- Cu3 Hf5 (space group P4/mmm, no. 123): r²SCAN μ_0M_s 0.033 T, degree of spin polarisation at the Fermi energy -4 %
- Cl8 In2 K1 U1 (space group P2/m, no. 10): r2SCAN+rVV10 μ_0M_s 0.030 T
- Mn1 S4 Zr2 (space group Cm, no. 8): r²SCAN μ_0M_s 0.24 T, degree of spin polarisation at the Fermi energy -56 %
- Rb2UBrCl6 (space group P1): r2SCAN+U μ_0M_s 0.028 T